[PET-OMat-S (machine-learned potential)] ScAl2N3 (Imm2): unit cell volume (Z = 2) = 142.6 Å³
[PET-OMAD-S (machine-learned potential)] CuNb2Sb3 (P-4m2): unit cell volume (Z = 1) = 115.7 Å³
[PET-OMat-S+D3(BJ) (machine-learned potential)] In2Ga4AlP7 (Imm2): unit cell volume (28 atoms) = 605.5 Å³
[PBEsol] Pd2Si3 (P63/mmc): unit cell volume (Z = 2) = 155.6 Å³
[r2SCAN] Mg2Zr5O12 (P1): unit cell volume (19 atoms) = 219.8 Å³
[PBEsol] YSc2InN4 (Cmmm): unit cell volume = 197.8 Å³, number of formula units Z = 2
[r²SCAN+SOC] SrAuSn (P4/nmm): unit cell volume (Z = 2) = 170.0 Å³
[HSE06] Cu2SiTe3 (Imm2): unit cell volume = 315.4 Å³, number of atoms in the cell = 12
[r2SCAN] Ba2Hf2ZrO8 (C2/m): unit cell volume = 426.9 Å³, number of atoms in the cell = 26
[r2SCAN] HfZrAg2 (P4mm): unit cell volume = 78.60 Å³, number of atoms in the cell = 4
[LDA] Al2BiSbO8 (Immm): unit cell volume = 253.9 Å³, number of formula units Z = 2
[r2SCAN] Ta2WC3 (Pnma): unit cell volume (Z = 4) = 261.4 Å³